Calculated properties

Formula & Space group & Functional & Result \\
\hline
Ir$_{5}$MgZn$_{6}$ & Immm & r²SCAN & states at the Fermi level per eV per atom of its element (Ir 5d) 0.42; states at the Fermi level per eV per atom of its element (Zn 3d) 0.018 \\
hcp Os & - & r²SCAN & states at the Fermi level per eV per atom of its element (Os 5d) 0.54 \\
In$_{2}$Sc$_{5}$Ti & Amm2 & r²SCAN & states at the Fermi level per eV per atom of its element (Sc 3d) 0.55; states at the Fermi level per eV per atom of its element (Ti 3d) 0.27; states at the Fermi level per eV per atom of its element (In 5s) 0.003; states at the Fermi level per eV per atom of its element (In 5p) 0.10 \\
CoCrGa$_{2}$Ir$_{2}$Ti$_{2}$ & P$\bar{4}$m2 & r²SCAN & states at the Fermi level per eV per atom of its element (Ti 3d) 0.20; states at the Fermi level per eV per atom of its element (Cr 3d) 0.30; states at the Fermi level per eV per atom of its element (Co 3d) 0.10; states at the Fermi level per eV per atom of its element (Ir 5d) 0.074; states at the Fermi level per eV per atom of its element (Ga 4s) 0.006; states at the Fermi level per eV per atom of its element (Ga 4p) 0.057 \\
Y$_{4}$Zn$_{5}$Zr & P4/mmm & r²SCAN & states at the Fermi level per eV per atom of its element (Y 4d) 1.28; states at the Fermi level per eV per atom of its element (Zr 4d) 0.71; states at the Fermi level per eV per atom of its element (Zn 3d) 0.018 \\
Zr3MnRh2 & Cmmm & r²SCAN & states at the Fermi level per eV per atom of its element (Zr 4d) 0.82; states at the Fermi level per eV per atom of its element (Mn 3d) 0.81; states at the Fermi level per eV per atom of its element (Rh 4d) 0.53 \\
MoNi$_{5}$Zn$_{4}$ & P4/mmm & r²SCAN & states at the Fermi level per eV per atom of its element (Mo 4d) 0.93; states at the Fermi level per eV per atom of its element (Ni 3d) 0.45; states at the Fermi level per eV per atom of its element (Zn 3d) 0.011 \\
La2Cu4ZnSi3 & P-4m2 & r²SCAN & states at the Fermi level per eV per atom of its element (La 5d) 0.69; states at the Fermi level per eV per atom of its element (La 4f) 0.079; states at the Fermi level per eV per atom of its element (Cu 3d) 0.12; states at the Fermi level per eV per atom of its element (Zn 3d) 0.010; states at the Fermi level per eV per atom of its element (Si 3p) 0.35 \\